HSE gives Sc(Hf)-Ti(Hf) in m-HfO₂ (remark: shallow levels aren't counted) a highest stable charge state q_max of 2 e and a lowest stable charge state of -3 e.
HSE gives As(Si)-S(C) in 4H-SiC (remark: shallow levels aren't counted) a highest stable charge state q_max of 3 e and a lowest stable charge state of 1 e.
HSE gives Mg(Al) in alpha-Al₂O₃ in R3̄c (remark: shallow levels aren't counted) a highest stable charge state q_max of 1 e and a lowest stable charge state of -1 e.
HSE gives S on O's site next to interstitial O in α-quartz SiO2 in P3221 (remark: S_O–O_i(+2) has rearranged away from the named sites; the host may rearrange around S_O–O_i(+2); shallow levels aren't counted) a highest stable charge state q_max of 2 e.